Simulation summary

[DD-RSH-CAM with spin-orbit coupling] CaH4Rb2 in I4/mmm, No. 139: theoretical Eg^dir − Eg (DD-RSH-CAM) = 0.00 eV